DFT results

When manganese gallium oxide (Mn₃Ga₂O₈) (C2/m, #12) (at 600 kelvin) is calculated with r2SCAN+U, the median phonon MFP for thermal transport is 27 nm, the median velocity of the phonons responsible for heat conduction is 3.7 km/s and the median lifetime of heat-carrying phonons is 5.8 ps. When Ni(SCN)₂ (nickel dithiocyanate) (C2/m, #12) (at 300 kelvin) is calculated with r2SCAN+rVV10, the median phonon MFP for thermal transport is 35 nm, the median velocity of the phonons responsible for heat conduction is 3.4 km/s and the median lifetime of heat-carrying phonons is 7.8 ps. We ran r2SCAN meta-GGA on BLa₃N₂O₃ (Pnma, #62) (at 600 kelvin) and found that its median phonon MFP for thermal transport is 6.0 nm, its median velocity of the phonons responsible for heat conduction is 2.5 km/s and its median lifetime of heat-carrying phonons is 2.3 ps. When K2LiInBi2 (Ibam) (at 300 K) is calculated with r2SCAN+rVV10, the median phonon MFP for thermal transport is 28 nm, the median velocity of the phonons responsible for heat conduction is 1.3 km/s and the median lifetime of heat-carrying phonons is 18 ps. When thiospinel Cr₄CuFeS₈ (at 600 kelvin) is calculated with r2SCAN meta-GGA, the median phonon MFP for thermal transport is 58 nm, the median velocity of the phonons responsible for heat conduction is 3.2 km/s and the median lifetime of heat-carrying phonons is 14 ps. When Al₂O₁₀Rb₂Si₃ (Fdd2, #43) (at 300 kelvin) is calculated with r2SCAN meta-GGA, the median phonon MFP for thermal transport is 1.6 nm, the median velocity of the phonons responsible for heat conduction is 1.8 km/s and the median lifetime of heat-carrying phonons is 0.97 ps. When CrTaO₄ (chromium(III) tantalate) (I4₁md, #109) (at 300 kelvin) is calculated with r2SCAN+U, the median phonon MFP for thermal transport is 83 nm, the median velocity of the phonons responsible for heat conduction is 3.2 km/s and the median lifetime of heat-carrying phonons is 22 ps. When FTeY (P4/nmm, #129) (at 300 kelvin) is calculated with r2SCAN+rVV10, the median phonon MFP for thermal transport is 6.4 nm, the median velocity of the phonons responsible for heat conduction is 2.5 km/s and the median lifetime of heat-carrying phonons is 2.8 ps. We ran r2SCAN meta-GGA on AcOCl (actinium oxychloride) (P4/nmm, #129) (at 600 kelvin) and found that its median phonon MFP for thermal transport is 6.8 nm, its median velocity of the phonons responsible for heat conduction is 2.1 km/s and its median lifetime of heat-carrying phonons is 4.2 ps. We ran r2SCAN+rVV10 on bismuth indium sulfide (Bi₂In₄S₉) (P2₁/m, #11) (at 300 kelvin) and found that its median phonon MFP for thermal transport is 5.0 nm, its median velocity of the phonons responsible for heat conduction is 1.3 km/s and its median lifetime of heat-carrying phonons is 4.3 ps. We ran r2SCAN meta-GGA on RbGd2CuS4 (Cmcm) (at 300 K) and found that its median phonon MFP for thermal transport is 40 nm, its median velocity of the phonons responsible for heat conduction is 2.1 km/s and its median lifetime of heat-carrying phonons is 16 ps. When magnesium zinc arsenide (Mg₂ZnAs₂) (P3m1, #156) (at 300 kelvin) is calculated with r2SCAN meta-GGA, the median phonon MFP for thermal transport is 8.6 nm, the median velocity of the phonons responsible for heat conduction is 2.4 km/s and the median lifetime of heat-carrying phonons is 3.9 ps.